## ScTiCu4Al2 [P4/mmm]
DFT-r2SCAN results
mean interband ε2 from 800 to 2500 nm: 24